DFT results

Compound	Symmetry	Method	Remark	ΔE_mix vs. I-4 GeSc2Te4 and I-4 GeGa2Te4 [meV per atom]
GeScGaTe4	I-4	MS1	doubtful: the cell and its end members may not have kept one structure	12.61